DFT results

compound, method, relative energy (starting structure = 0) [eV]
"Si: silicon with 1 As and 2 Ga added, and 1 Si removed, structure 879892", r²SCAN, -0.52